Cs3RbBr4F4 [Amm2]; HSE; conventional cell volume (24 atoms) 740.1 Å³
La2IrGa3 [Cm, monoclinic]; r²SCAN; conventional cell volume (Z = 2) 270.1 Å³
Sc5HfN5 [C2/m]; r²SCAN; conventional cell volume 275.4 Å³; number of formula units Z 2
Ru5Co7 [P3m1, trigonal]; r²SCAN; conventional cell volume (12 atoms) 145.5 Å³
Pb2MgSnSe4 [P2/m, monoclinic]; MACE-MPA-0 (machine-learned potential); conventional cell volume 218.8 Å³; number of formula units Z 1
Ti13Nb3As12 [R3, rhombohedral]; r²SCAN; conventional cell volume (hexagonal axes, Z = 3) 1370 Å³
Ru3P4 [Pm, monoclinic]; r2SCAN+rVV10; conventional cell volume 1086 Å³; number of formula units Z 11
Pb2TiSiO6 [P4/mmm, tetragonal]; MACE-MPA-0 (machine-learned potential); conventional cell volume 116.7 Å³; number of formula units Z 1